First-principles data

| Compound | Space group | System | Method | Result |
|---|---|---|---|---|
| PdIBr | P21/c | - | r2SCAN+rVV10 | mean atomic volume 28.8 Å3/atom |
| BaAs2P | C2/m | - | r2SCAN+rVV10 | density of states effective mass for electrons 0.77 m_e; N_C (300 K) 1.7e+19 cm⁻³; energy offset of the second conduction band from the first 0.57 eV; valence-band hole effective mass 0.58 m_e; DOS effective mass m*_DOS (holes) 1.1 m_e; effective DOS N_v (T = 300 K) 3e+19 cm⁻³ |
| TlAg2CaF8 | P2/m | - | HSE | theoretical E_g (direct) 0.31 eV |
| La3Gd5O12 | I212121 | - | r²SCAN | bulk elastic modulus 133 GPa |
| monoclinic ZnCu₂SiTe₃S | Cm | n-type carriers | HSE06 with spin–orbit coupling | (S²σ/τ)_max at T = 300 K 3.7 ×10¹⁰ W/(m K² s); (S²σ/τ)_max at T = 600 K 15 ×10¹⁰ W/(m K² s); (S²σ/τ)_max at T = 900 K 29 ×10¹⁰ W/(m K² s) |
| cubic Co₄Ni₃YO₁₂ | Im3̄ | - | r2SCAN+U | NN Ni–O separation 1.86 Å; NN Co–O separation 1.90 Å; NN Y–O separation 2.51 Å |
| orthorhombic PtRh₄ | Immm | - | r²SCAN | free-carrier plasma energy without interband screening 8.82 eV; smallest principal value of unscreened ħω_p 8.43 eV; lowest bulk plasmon energy 8.71 eV; localized surface plasmon resonance quality factor −ε_1/ε_2 at 633 nm 1.2; total solar absorptance of an opaque surface 16 %; T_lum (film thickness 10 nm) 11 % |
| monoclinic SnGaAu₄ | C2/m | - | r²SCAN | interband part of Im ε(ω) at a photon energy of 0.5 eV 63; interband part of Im ε(ω) at a photon energy of 0.75 eV 49; interband part of Im ε(ω) at a photon energy of 1 eV 28; interband part of Im ε(ω) at a photon energy of 1.25 eV 19; interband part of Im ε(ω) at a photon energy of 1.5 eV 16; interband part of Im ε(ω) at a photon energy of 2 eV 15 |
| monoclinic NbAlO₄ | P2/c | under biaxial strain of +2% in the (100) plane | evGW0@r2SCAN | theoretical E_gap 5.07 eV |
| trigonal Be₂MgB₂ | P3̄m1 | - | r2SCAN+rVV10 | ρ_calc 2.02 g/cm³; energy relative to the most stable decomposition products 600 meV per atom; atomization energy per atom 3.95 eV per atom; density of states at the Fermi level 0.31 per eV per atom |
| rhombohedral ordered BeZnS₀.₅Te₁.₅ | R3m | - | r²SCAN | heat of formation -0.60 eV per atom |
| triclinic TlTeS | P1 | - | r²SCAN | hole eff. mass (directional harmonic avg.) 0.389 m_e |